First-principles data

| Compound | Theory | Weighted electron mobility μ(m*_DOS/m_e)^(3/2) [cm²/(V s)] | c-axis electron mobility [cm²/(V s)] |
|---|---|---|---|
| wurtzite SiC | PBEsol, with HSE06's band energies | 710 | 2300 |